D03 Fe3Ga in Fm-3m | BLYP | unit cell volume (16 atoms) 200.6 Å³ | volume per atom 12.54 Å³